With DFT-r2SCAN, we obtain for ordered Sc2CTe0.5S0.5 (P-6m2) a volume of 16.7 Å³/atom.
With DFT-HSE06, we obtain for Hf2RuTiO8 (Cmmm) a volume of 11.4 Å³/atom.
With r2SCAN with HSE06 band edges, we obtain for a neodymium-for-barium substitution in BaMgAsF (P4/nmm) (remark: further charges may be stable) a zero phonon line (hole capture at charge 0) of 1.96 eV, a relaxation energy (hole capture at charge 0) of 0.36 eV, a mean phonon energy (hole capture at charge 0) of 34 meV, a lower bound on the Huang Rhys factor (hole capture at charge 0) of 10.4, a classical barrier to nonradiative capture (hole capture at charge 0) of 1.82 eV and an emission peak if radiative (hole capture at charge 0) of 1.61 eV.
Calculations on TiVN2 (P4/mmm) (at 300 K) with DFT-r2SCAN yield a cubic forces at classical thermal displacements percent of harmonic of 14, a four phonon percent of heat carrying phonons scattering of 31 and a tunnelling percent of conductivity of 1.
Calculations on SrHBr(001) on top of InI(010) with r2SCAN+rVV10 yield a work of separation of 0.20 J/m², a shortest distance across of 3.47 Å and an interface dipole of 0.08 eV.
Calculations on the (10-12) surface of BaY2S3 (P-3m1) (ending in S over Y) with DFT-r2SCAN yield a tensile surface stress averaged over directions of 1.3 N/m.
With r2SCAN shifted to the HSE06 gap, we obtain for NaCrHfS4 (P2/m) a refractive index at long wavelengths of 2.55, an electronic permittivity of 6.53, a refractive index at 589 nm of 2.91, a birefringence at long wavelengths of 0.391, a birefringence at 589 nm of 0.739 and an onset of direct absorption at 1 per μm of 2.28 eV.
Calculations on Zn3MnO4 (Pmn2_1) with DFT-HSE06 yield a calculated least direct gap of 1.62 eV.